- HfZr2C2 in C2/m: r2SCAN mean linear thermal expansion coefficient at 300 K within the full quasi-harmonic approximation (r2SCAN) 5.3 10⁻⁶/K, r²SCAN fraction of the positive part of CTE(300 K) compensated by modes with γ_i < 0 0.00 %
- B3 MgTe: r²SCAN+rVV10 mean linear thermal expansion coefficient at 300 K within the full quasi-harmonic approximation (r2SCAN) 5.4 10⁻⁶/K, r²SCAN fraction of the positive part of CTE(300 K) compensated by modes with γ_i < 0 43 %
- delta-Sb2Te: r²SCAN+rVV10 mean linear thermal expansion coefficient at 300 K within the full quasi-harmonic approximation (r2SCAN) 18.6 10⁻⁶/K, percentage of the positive CTE contribution offset by negative-Grüneisen modes at 300 K (r2SCAN+vdW) 2 %
- Zr5Fe24 in I-43m: r2SCAN mean linear thermal expansion coefficient at 300 K within the full quasi-harmonic approximation (r2SCAN) 9.2 10⁻⁶/K, r²SCAN fraction of the positive part of CTE(300 K) compensated by modes with γ_i < 0 0.00 %